[r2SCAN+rVV10] rhombohedral K3GdCl6 (space group R-3): magnetisation μ0M = 0.25 T
[r²SCAN] monoclinic PbPu(AsO4)2 (space group C2/m): magnetisation μ0M = 0.24 T
[r²SCAN] VNiIr2 (space group R-3m): magnetisation μ0M = 0.049 T, spin polarization ratio at the Fermi level = -15 %
[r2SCAN+U] cubic Sr4NiSb3O12 (space group Im-3m): magnetisation μ0M = 0.079 T, spin polarization ratio at the Fermi level = -57 %
[r²SCAN] monoclinic Ag2CuP4O12 (space group C2/c): magnetisation μ0M = 0.048 T
[r²SCAN] orthorhombic Ti5WMn6 (space group Cmmm): magnetisation μ0M = 0.22 T, spin polarization ratio at the Fermi level = -75 %
[r²SCAN] CrFeGe (space group P-3m1): magnetisation μ0M = 0.31 T, spin polarization ratio at the Fermi level = -6 %
[r²SCAN] orthorhombic Rh2AsO6 (space group Pnnm): magnetisation μ0M = 0.12 T, spin polarization ratio at the Fermi level = -98 %
[r²SCAN] orthorhombic Ba3Mg2Ga2 (space group Pbcm): magnetisation μ0M = 0.001 T, spin polarization ratio at the Fermi level = 89 %
[r2SCAN+rVV10] cubic HgV4Te8 (space group F-43m): magnetisation μ0M = 0.21 T
[r2SCAN+U] orthorhombic Ca3Fe2O7 (space group Cmc21): magnetisation μ0M = 0.68 T, spin polarization ratio at the Fermi level = 100 %
[r²SCAN] tetragonal MnNi9Zn2 (space group P4/mmm): magnetisation μ0M = 0.70 T, spin polarization ratio at the Fermi level = -42 %